First-principles data

Task: estimate the r2SCAN result for CsRb3Os2O8 (P-3m1).
Answer: energy above hull 89 meV/atom, cohesive energy 4.46 eV/atom, density 4.82 g/cm³ and formation energy with spin-orbit coupling -1.470 eV/atom

Q: What does r2SCAN+rVV10 give for VSbF8 (P1)?
A: The volume is 13.8 Å³/atom.

Task: estimate the DD-PBE0 result for ordered Zr0.25Ti0.75F2 (R3m, #160).
Answer: calculated band gap 2.08 eV

Q: What does HSE06 give for C24H22Br6N4O2Pt (P-1, #2)?
A: The calculated least direct gap is 2.99 eV, the calculated band gap with spin-orbit coupling is 2.92 eV and the calculated least direct gap with spin-orbit coupling is 2.95 eV.

Task: estimate the r2SCAN result for ordered AlAs0.4Sb0.6 (R-3m, #166) (biaxial ε∥ = -2%, (11-20) plane).
Answer: lowest optical phonon at the zone centre (negative if imaginary) 46.93 cm⁻¹

Q: What does r2SCAN+rVV10 give for FGT (P63/mmc, #194)?
A: The field gradient Vzz (Ge) is 19.7 ×10²¹ V/m², the field gradient's asymmetry (Ge) is 0.00, the quadrupole coupling size (Ge) is 93.2 MHz, the highest NQR line (Ge) is 15.5 MHz, the field gradient Vzz (Te) is 13.7 ×10²¹ V/m² and the field gradient's asymmetry (Te) is 0.00.

Q: What does PET-OMat-S (machine-learned potential) give for Ti7Mo (P4/mmm)?
A: The lowest optical phonon at the zone centre (negative if imaginary) is -90.01 cm⁻¹.

Task: estimate the r2SCAN result for weberite-type La3TaO7 (remark: has imaginary modes).
Answer: most imaginary phonon frequency -42 cm-1 and highest phonon frequency 843 cm-1

Q: What does r2SCAN give for aluminum antimonide (001) with a nickel monosilicide overlayer?
A: The interface energy is 1.23 J/m².

Q: What does HSE06 give for Rb4IO5 (I4, #79)?
A: The calculated least direct gap is 1.88 eV and the calculated band gap with spin-orbit coupling is 1.73 eV.

Q: What does r2SCAN+rVV10 give for AgCdInSe3 (Cm, #8)?
A: The quadrupole coupling size (In) is 119 MHz and the highest NQR line (In) is 19.7 MHz.

Q: What does r2SCAN give for Ca2Ag2Zn3 (C2/m)?
A: The nearest neighbours (Zn–Zn) is 2.59 Å, the nearest neighbours (Ag–Zn) is 2.72 Å and the nearest neighbours (Ca–Ag) is 2.99 Å.

Q: What does r2SCAN+rVV10 give for the In2Te(0001) surface (P-3m1, #164) (top layer In, then Te)?
A: The outer atoms move out from slab middle (In) is 0.05 Å.

Task: estimate the HISS result for AuCd2InSe4 (Cm, #8) (remark: doubtful).
Answer: hole mass (harmonic mean over directions) 0.306 m_e

Q: What does r2SCAN with HSE06 band edges give for a fluorine interstitial (F_i) in gallium fluoride (R-3c, #167) (under the most favorable growth conditions for the defect)?
A: The formation energy with Fermi level in mid gap is 2.62 eV.

Q: What does r2SCAN give for CuMgVO4(OH) (P212121, #19)?
A: The bulk modulus is 87 GPa.

Q: What does HSE06+SOC give for K3AuO (Pm-3m)?
A: The undoped carriers of each sign (900 K) is 7.8e+16 per cm³.

Task: estimate the r2SCAN result for the Mössbauer hyperfine parameters of 119Sn in Mg4RuIrSn2 (P-6m2, #187).
Answer: mean isomer shift against CaSnO3 or SnO2 1.68 mm/s

Task: estimate the r2SCAN result for Hf4Fe3Cu (P4/mmm, #123).
Answer: bulk modulus 143 GPa

Task: estimate the r2SCAN result for MgZr5Zn6 (Immm, #71).
Answer: absorption of a small sphere in water (400 to 700 nm) 14 μm²/μm³ and absorption of a small sphere in water (700 to 1350 nm) 4.3 μm²/μm³

Q: What does PBEsol give for ordered Cd0.75Zn0.25Te (R3m, #160)?
A: The electron effective mass is 0.06 m_e.

Q: What does r2SCAN give for NbRh7 (Fm-3m, #225)?
A: The shear modulus is 154 GPa, the Young's modulus is 389 GPa, the Poisson ratio is 0.26, the density is 12 g/cm³, the hydrostatic bulk modulus is 275 GPa and the universal anisotropy index is 0.36.

Task: estimate the r2SCAN result for the (111) surface of MoZn3 (Pm-3m) (6.6 Å film).
Answer: surface energy 2.04 J/m2

Task: estimate the r2SCAN+rVV10 result for C10H10Cl6CoN2 (P-1, #2).
Answer: energy above hull 207 meV/atom, cohesive energy 4.52 eV/atom and density 1.84 g/cm³

Q: What does HSE06 give for BaSr2CaTe4 (P2/m) (+0.5% biaxial strain in the (100) plane)?
A: The calculated smallest direct gap is 2.380 eV.

Task: estimate the HSE06 result for AcUZrO6 (P-31c, #163).
Answer: sizes of the largest moments within atomic spheres (U) 0.88 μB

Task: estimate the r2SCAN+rVV10 result for potassium hexabromoosmate (C2/m, #12).
Answer: nearest neighbours (Os–Br) 2.46 Å and nearest neighbours (K–Br) 3.34 Å

Q: What does PET-OMat-S (machine-learned potential) give for ZrNbC (P-3m1, #164) (2/2 superlattice)?
A: The volume is 15.6 Å³/atom.

Q: What does r2SCAN+U, scaled to measurement give for potassium tetraiodozincate (P21/m, #11)?
A: The energy of Mn²⁺'s emission from r2SCAN+U is 2.27 eV.

Task: estimate the r2SCAN with HSE06 band edges result for Zn on Ga's site in monoclinic Ga2S3 (Cc) (site 4a at 0.16 0.4 0.49) (remark: further charges may be stable).
Answer: unpaired electrons (charge 0) 1 and unpaired electrons (charge -1) 0.00

Q: What does r2SCAN give for Ba3In9Bi2 (Immm)?
A: The interband ε2 (0.5 eV) is 84, the interband ε2 (0.75 eV) is 45, the interband ε2 (1 eV) is 33, the interband ε2 (1.25 eV) is 28, the interband ε2 (1.5 eV) is 24 and the interband ε2 (2 eV) is 21.

Q: What does r2SCAN+rVV10 give for Bi2OS2 (C2/m)?
A: The hole density of states mass is 6.8 m_e, the effective density of valence states at 300 K is 4.4e+20 per cm³ and the distance to the next valence band is 0.17 eV.